Task: estimate the r2SCAN meta-GGA result for tungsten digermanide (Pnma, #62).
Answer: energy cost of the most favourable interchange of two atoms of different species 3.88 eV

Task: estimate the r2SCAN meta-GGA result for Sc2Te2Se (R-3m) (elements: metals) (remark: another defect is cheaper).
Answer: energy cost of the most favourable interchange of two atoms of different species 5.80 eV

Q: What does r2SCAN meta-GGA give for Gd2PdAl6Si4 (R-3m, #166)?
A: The energy cost of the most favourable interchange of two atoms of different species is 1.33 eV.